When V(BF4)2 (C2/m) is calculated with the RPA on the spins' coupling (on r2SCAN+U's orbitals) (remark: too small to rank the orders), the RPA ferromagnetic stabilization energy is 0.0 meV per magnetic atom.